Computed values

r²SCAN+rVV10 predicts that rhombohedral zinc indium gallium sulfide (ZnInGaS4) in R3m, No. 160 has a unit cell volume (hexagonal axes) of 446.0 Å³, a number of atoms in the cell of 21 and a volume per atom of 21.24 Å³.
MACE-MPA-0 (machine-learned potential) gives monoclinic intermetallic Fe5Ni6Ga in C2/m, No. 12 a unit-cell volume (Z = 2) of 277.3 Å³.